First-principles data

When tetragonal BeCd2HgS4 (No. 121) is calculated with r2SCAN, the cell volume (16 atoms) is 355.6 Å³.

When trigonal Na3InCl6 (No. 163) is calculated with r2SCAN+rVV10, the cell volume is 493.6 Å³ and the number of atoms in the cell is 20.

When tetragonal SmCr2Si2 (No. 139) is calculated with MACE-MPA-0 (machine-learned potential), the cell volume is 163.8 Å³, the number of atoms in the cell is 10 and the volume per atom is 16.38 Å³.

When O1-NiO2 is calculated with r2SCAN+D3(BJ), the cell volume (Z = 1) is 29.12 Å³ and the volume per atom is 9.708 Å³.

When Zn2SiO4-III (No. 62) is calculated with r2SCAN, the cell volume is 346.4 Å³, the number of formula units Z is 4 and the volume per atom is 12.37 Å³.

We ran PET-OMAD-S (machine-learned potential) on triclinic Pt9Ag2Au4 (No. 2) and found that its cell volume is 234.6 Å³ and its number of formula units Z is 1.

We ran PBEsol on orthorhombic Zn3HgS4 (No. 38) and found that its cell volume is 347.6 Å³ and its number of formula units Z is 2.

When NaHS (P4/nmm) is calculated with SevenNet-l3i5+D3(BJ) (machine-learned potential), the cell volume is 110.9 Å³, the number of formula units Z is 2 and the volume per atom is 18.48 Å³.

We ran PBEsol on monoclinic ordered In0.5Ga0.5Te (No. 8) and found that its cell volume (16 atoms) is 470.1 Å³ and its volume per atom is 29.38 Å³.

When RbPrSe2 (R-3m) is calculated with CHGNet 0.3.0 (machine-learned potential), the cell volume (hexagonal axes) is 409.0 Å³, the number of atoms in the cell is 12 and the volume per atom is 34.08 Å³.

We ran r2SCAN on AlAs and found that its cell volume is 183.6 Å³ and its number of atoms in the cell is 8.

We ran r2SCAN on trigonal Li6PCl3 (No. 156) and found that its cell volume (Z = 1) is 188.3 Å³.

We ran r2SCAN on orthorhombic TiVO4 (No. 26) and found that its cell volume is 191.8 Å³, its number of formula units Z is 2 and its volume per atom is 15.98 Å³.

We ran r2SCAN on tetragonal Tl2SeI4 (No. 139) and found that its cell volume is 593.6 Å³ and its number of formula units Z is 2.

We ran PET-MAD-S 1.6 (machine-learned potential) on monoclinic NaGaAs (No. 12) and found that its cell volume (12 atoms) is 262.5 Å³.

We ran r2SCAN on Ba3Ru2O9 (R-3m) and found that its cell volume (hexagonal axes) is 577.9 Å³ and its number of atoms in the cell is 42.